* Cu2HgSnTe4 (I-42m): r2SCAN+D3(BJ) calculated band-gap energy 0.00 eV
* CsCuHfTe2Se (P21/m): r2SCAN+rVV10 calculated band-gap energy 0.14 eV
* ZnCrN2 (I-42d): DFT-HSE06 calculated band-gap energy 0.99 eV
* langbeinite-type K2Ca2(SO4)3 (#198): DFT-HSE06 calculated band-gap energy 7.26 eV
* KGaSnSe4 (#23), structure relaxed with r2SCAN+rVV10: CAM-B3LYP calculated band-gap energy 5.24 eV [lab value: KGaSnSe4 (β, monoclinic): band gap = 1.73 eV (composition K0.996Ga1.038Sn0.963Se4)]
* NiSbSe4 (#12): DFT-PBEsol calculated band-gap energy 0.00 eV
* Zr6AlGa2N3 (#12): PBEsol+SOC calculated band-gap energy 0.00 eV
* Ba2Au7Zn12 (#174): DFT-r2SCAN calculated band-gap energy 0.00 eV
* HfTi3Si2C6 (#156), under uniaxial strain of +2.4% in the [11-20] direction: WC calculated band-gap energy 0.77 eV
* Ba2GeSi3 (#62): DFT-r2SCAN calculated band-gap energy 1.01 eV
* LaNiRhSbP (#129): DFT-HSE06 calculated band-gap energy 0.00 eV
* Na3HoCl6 (#14): DFT-HSE06 (remark: 4f levels left out) calculated band-gap energy 6.80 eV